Calculations on GaCuNi$_{2}$ [P4/mmm] with r2SCAN yield a volume of the conventional unit cell of 45.25 Å³, a number of atoms in the cell of 4 and a volume per atom of 11.31 Å³.

Calculations on Fe2CrAl [Fm-3m] with r2SCAN yield a volume of the conventional unit cell (16 atoms) of 192.8 Å³ and a volume per atom of 12.05 Å³.